[DFT (r2SCAN)] Mn2VAs4 in C2/m, No. 12: energy above hull = 60 meV/atom, cohesive energy = 3.61 eV/atom, states at Fermi level = 0.28 per eV per atom, unenhanced Sommerfeld coefficient = 4.55 mJ/(mol K²), density = 6.13 g/cm³
[r2SCAN+rVV10] AuBa4Sb2 in R-3m, No. 166: energy above hull = 50 meV/atom, cohesive energy = 3.72 eV/atom, states at Fermi level = 0.57 per eV per atom, unenhanced Sommerfeld coefficient = 9.38 mJ/(mol K²), density = 5.93 g/cm³, formation energy with spin-orbit coupling = -1.097 eV/atom
[DFT (r2SCAN)] Ga2Rh4Mg5 in P-1, No. 2: energy above hull = 38 meV/atom, cohesive energy = 3.82 eV/atom, states at Fermi level = 0.25 per eV per atom, unenhanced Sommerfeld coefficient = 6.4 mJ/(mol K²), density = 6.31 g/cm³
[DFT (r2SCAN)] Sc8CTe3Se3 in R-3m, No. 166: energy above hull = 80 meV/atom, cohesive energy = 4.95 eV/atom, states at Fermi level = 0.53 per eV per atom, unenhanced Sommerfeld coefficient = 18.9 mJ/(mol K²), density = 4.71 g/cm³, formation energy with spin-orbit coupling = -1.334 eV/atom
[DFT (r2SCAN)] Al2Pd3Sr in Cmcm, No. 63: energy above hull = 49 meV/atom, cohesive energy = 4.36 eV/atom, states at Fermi level = 0.39 per eV per atom, unenhanced Sommerfeld coefficient = 5.58 mJ/(mol K²), density = 6.54 g/cm³
[r2SCAN+rVV10] Au2SrBaSb2 in P-3m1, No. 164: energy above hull = 0.0 meV/atom, cohesive energy = 3.93 eV/atom, states at Fermi level = 0.03 per eV per atom, unenhanced Sommerfeld coefficient = 0.42 mJ/(mol K²), density = 8.21 g/cm³, formation energy with spin-orbit coupling = -1.036 eV/atom
[DFT (r2SCAN)] Sn2Sc2Eu2O in I4/mmm, No. 139: energy above hull = 0.0 meV/atom, cohesive energy = 4.66 eV/atom, states at Fermi level = 0.16 per eV per atom, unenhanced Sommerfeld coefficient = 2.59 mJ/(mol K²), density = 6.35 g/cm³, formation energy with spin-orbit coupling = -1.557 eV/atom
[DFT (r2SCAN)] Pt9CoMn2 in P4/mmm, No. 123: energy above hull = 4 meV/atom, cohesive energy = 5.58 eV/atom, states at Fermi level = 0.77 per eV per atom, unenhanced Sommerfeld coefficient = 21.8 mJ/(mol K²), density = 17.99 g/cm³, formation energy with spin-orbit coupling = -0.363 eV/atom
[DFT (r2SCAN)] Zn3Au4Sr2Ge in P-4m2, No. 115: energy above hull = 34 meV/atom, cohesive energy = 3.10 eV/atom, states at Fermi level = 0.33 per eV per atom, unenhanced Sommerfeld coefficient = 7.7 mJ/(mol K²), density = 9.62 g/cm³, formation energy with spin-orbit coupling = -0.559 eV/atom
[DFT (r2SCAN)] Sn4Zr3La2 in P21/c, No. 14: energy above hull = 0.0 meV/atom, cohesive energy = 5.00 eV/atom, states at Fermi level = 0.68 per eV per atom, unenhanced Sommerfeld coefficient = 14.40 mJ/(mol K²), density = 7.15 g/cm³, formation energy with spin-orbit coupling = -0.782 eV/atom
[DFT (r2SCAN)] Ni6Ca2P3 in P-62m, No. 189: energy above hull = 53 meV/atom, cohesive energy = 4.54 eV/atom, states at Fermi level = 0.40 per eV per atom, unenhanced Sommerfeld coefficient = 10.4 mJ/(mol K²), density = 5.67 g/cm³
[DFT (r2SCAN)] CaNi5Si3 in Cmcm: energy above hull = 0.0 meV/atom, cohesive energy = 4.97 eV/atom, states at Fermi level = 0.43 per eV per atom, unenhanced Sommerfeld coefficient = 9.09 mJ/(mol K²), density = 5.67 g/cm³
[DFT (r2SCAN)] Sc3Ga2 in P4/mbm: energy above hull = 47 meV/atom, cohesive energy = 4.15 eV/atom, states at Fermi level = 0.67 per eV per atom, unenhanced Sommerfeld coefficient = 7.85 mJ/(mol K²), density = 4.43 g/cm³
[DFT (r2SCAN)] InVTi6 in R-3m, No. 166: energy above hull = 0.0 meV/atom, cohesive energy = 4.50 eV/atom, states at Fermi level = 0.71 per eV per atom, unenhanced Sommerfeld coefficient = 13.36 mJ/(mol K²), density = 5.29 g/cm³
[r2SCAN+rVV10] LaPdSb2 in P4/nmm: energy above hull = 10 meV/atom, cohesive energy = 4.56 eV/atom, states at Fermi level = 0.68 per eV per atom, unenhanced Sommerfeld coefficient = 6.44 mJ/(mol K²), density = 7.93 g/cm³, formation energy with spin-orbit coupling = -0.988 eV/atom
[DFT (r2SCAN)] Zn7Mg12Ba2 in P-6, No. 174: energy above hull = 40 meV/atom, cohesive energy = 1.77 eV/atom, states at Fermi level = 0.41 per eV per atom, unenhanced Sommerfeld coefficient = 20.2 mJ/(mol K²), density = 3.55 g/cm³